[r²SCAN+rVV10 with HSE06 band edges] film of cubic ThN (111) on rhombohedral InGaZnO4 (11-20) (remark: this method failed a lab check: a barrier's change between two metals on one substrate): n-type SBH = -0.162 eV, p-type SBH = 3.15 eV
[PBE+D3] rocksalt calcium telluride: bulk elastic modulus = 41 GPa; vs experimental value: bulk modulus 42 GPa (rock-salt)
[r²SCAN] RbK2GdF6 (rubidium potassium gadolinium fluoride) [C2/m, no. 12]: Js = 0.40 T
[r²SCAN] TaVSi (tantalum vanadium silicide) [Pnma, no. 62]: enthalpy of formation = -0.68 eV/atom
[r²SCAN+U+rVV10] AgNiCl4 (silver nickel chloride) [P2/m, no. 10]: enthalpy of formation = -0.73 eV/atom
[PET-OMAD-S (machine-learned potential)] Cd3Hg2SSe4 [R3m, no. 160] (remark: without LO-TO splitting): highest-frequency Γ mode without LO–TO splitting = 269 cm-1
[r²SCAN] Ag2HfCl6 (silver hafnium chloride) [R-3, no. 148]: atomic volume = 25.1 Å³/atom
[HSE06 with spin–orbit coupling] CdGe2P4Zn [I-4, no. 82], electrons: thermopower S with 1e+18 carriers/cm³ at 300 K = -393 μV K⁻¹, thermopower S with 1e+19 carriers/cm³ at 300 K = -208 μV K⁻¹, thermopower S with 1e+20 carriers/cm³ at 300 K = -85 μV K⁻¹, thermopower S with 1e+21 carriers/cm³ at 300 K = -51 μV K⁻¹
[r²SCAN+rVV10] monolayer MoSi2N4/In (001): unrelaxed W_sep = 0.294 J m⁻², interface distance d = 3.544 Å, contact work function = 4.050 eV, vacuum level change (sheet-covered minus bare surface) = -0.290 eV
[r²SCAN] a-HfO2–crystalline Mo3Zr interface, interfacial oxygen 4.5 nm⁻² (remark: a learned potential made the glass): Φm of the separated electrode = 4.636 eV, rigid work of separation = 3.071 J m⁻²
[r²SCAN] Ba2Zn4InGa3 [P-4m2]: reflectance (λ = 450 nm) = 54 %, reflectance (λ = 550 nm) = 53 %, reflectance (λ = 633 nm) = 51 %, reflectance (λ = 650 nm) = 50 %
[r²SCAN+D3(BJ)] GaIn3S2Se2 [R3m, no. 160]: length of lattice vector a = 3.875 Å, unit-cell edge length c = 49.20 Å, density ρ = 4.953 g/cc, mean nearest-neighbor separation = 2.537 Å, shortest Ga–X distance (X in the first shell) = 2.494 Å, longest Ga–neighbour distance in the first coordination sphere = 2.618 Å
[r²SCAN+rVV10] cubic Li (110) on cubic Fe3Al (110), fit 2: work per unit area to separate the interface into two free surfaces = 2.01 J m⁻², shortest nearest-neighbour distance across the interface = 2.54 Å, ΔΦ (Li relative to Fe3Al) = -1.57 eV
[r²SCAN] Hf2Zr5NbN8 (hafnium zirconium niobium nitride) [Immm, no. 71]: calculated energy gap = 0.00 eV
[r²SCAN] Sc4GaSiO [Cmcm]: N_3d(EF) of Sc in states/(eV·Sc atom) = 0.88, N_4s(EF) of Ga in states/(eV·Ga atom) = 0.011, N_4p(EF) of Ga in states/(eV·Ga atom) = 0.15, N_3p(EF) of Si in states/(eV·Si atom) = 0.082, N_2p(EF) of O in states/(eV·O atom) = 0.022
[r²SCAN] La2RhPd2 intermetallic [Amm2, no. 38]: mean interband ε″ (800–2500 nm) = 25
[r²SCAN] NaLaTc2O8 (sodium lanthanum technetium oxide) [I-4, no. 82]: calculated energy gap = 0.13 eV
[PBEsol+DMFT at 600 K with a fixed double counting] Hf3Ti2Co2Pd13 intermetallic [P4/mmm, no. 123], double counting: fixed, bands: pbesol, kelvin: 600: magnetic-ion share of the DMFT DOS at the gap edge where that share is smaller (0 if gapless or if a wide band sets the gap) = 0.00 %
[r²SCAN] ErNi4Au [F-43m], (100) surface, ending in Au over 2 Ni and, on the other side, ending in 2 Ni over Er: mean surface energy γ = 2.07 J m⁻², mean tensile surface stress averaged over in-plane directions = 1.3 N/m
[r²SCAN+rVV10 with HSE06 band edges] hexagonal GaN (10-10)/monoclinic ScTaO4 (010) heterojunction: valence-band offset (GaN minus ScTaO4) = 2.19 eV, conduction-band offset (GaN minus ScTaO4) = -0.404 eV
[r²SCAN] Al2CaF2O8Sr5 [Fmm2, no. 42]: largest linear electro-optic coefficient = 0.72 pm/V, maximum electro-optic figure of merit n³r = 4.09 pm/V, largest n³r divided by the dielectric constant along the field = 0.25 pm/V
[r²SCAN with spin–orbit coupling] Cd2ClP3 [C2/c, no. 15], electrons: thermopower S with 1e+18 carriers/cm³ at 300 K = -428 μV K⁻¹, thermopower S with 1e+19 carriers/cm³ at 300 K = -236 μV K⁻¹, thermopower S with 1e+20 carriers/cm³ at 300 K = -84 μV K⁻¹, thermopower S with 1e+21 carriers/cm³ at 300 K = -17 μV K⁻¹
[r²SCAN] CuIn4S8Sb [R3m, no. 160]: D(EF) with spin-orbit interaction = 0.018 per eV per atom
[r²SCAN+rVV10] cubic Pd (111) on TiSi2 (001) (Fddd): work per unit area to separate the interface into two free surfaces = 4.99 J m⁻², shortest nearest-neighbour distance across the interface = 2.44 Å, ΔΦ (Pd relative to TiSi2) = 1.71 eV